DFT results

HSE06 hybrid DFT predicts that Cu<sub>4</sub>MnS<sub>5</sub> (I-4, #82) (ε<sub>biax</sub> = +1% in the (001) plane) has a computed energy gap of 0.00 eV.
HSE06 hybrid DFT gives PbNaBr<sub>2</sub>Cl (Cmcm, #63) a computed energy gap of 4.23 eV.
PBEsol+DMFT predicts that CoTaZrSi<sub>2</sub> (I-4m2, #119) has a computed energy gap of 0.00 eV.
HSE06 hybrid DFT gives TaIrCuAl5 (P3m1) a computed energy gap of 0.00 eV.
r2SCAN+D4 gives RDP (RbH<sub>2</sub>PO<sub>4</sub>) (I-42d, #122) a computed energy gap of 6.27 eV.
DD-r2SCANH with spin-orbit coupling gives GaBiO<sub>3</sub> (Pmc2<sub>1</sub>, #26) a computed energy gap of 3.96 eV.
r2SCAN+rVV10 gives C<sub>14</sub>H<sub>6</sub>Cl<sub>2</sub>F<sub>4</sub>N<sub>6</sub> (P2<sub>1</sub>/c, #14) a computed energy gap of 2.03 eV.
GW (G0W0@r2SCAN) predicts that CaRa<sub>2</sub>H<sub>2</sub>O<sub>2</sub> (I4/mmm, #139) (start: r²SCAN) has a computed energy gap of 4.81 eV.
r2SCAN+rVV10 predicts that TaTlOBr<sub>2</sub>Cl<sub>2</sub> (C2, #5) has a computed energy gap of 2.14 eV.
SG4 gives the (001) surface of IrPTe (P213) (9.0 Å film) a computed energy gap of 0.18 eV.
DFT (PBEsol) gives the (11-20) surface plane of FePtO<sub>2</sub> (R-3m, #166) (8.3 Å slab) a computed energy gap of 0.00 eV.
In experiments on unstrained GaAs (phase not stated), the band gap is 1.43 eV (near room temperature). rSCAN predicts that SC16 GaAs (Pa-3, #205) (uniaxial strain ε = -4.5% along [111]) has a computed energy gap of 0.00 eV.
HSE06 hybrid DFT predicts that CeLi<sub>3</sub>As<sub>2</sub> (P-3m1, #164) has a computed energy gap of 0.93 eV.
rev-vdW-DF2 predicts that ZnHfTi<sub>2</sub> (I4/mmm, #139) (lattice fixed to that of Ti<sub>2</sub>NbZn) has a computed energy gap of 0.00 eV.
rSCAN predicts that Sn<sub>4</sub>Ga<sub>2</sub>Pt<sub>2</sub>SrBa (Amm2, #38) has a computed energy gap of 0.00 eV.
HSE06 hybrid DFT predicts that CsGa3Zr3Te3 (Immm) has a computed energy gap of 0.00 eV.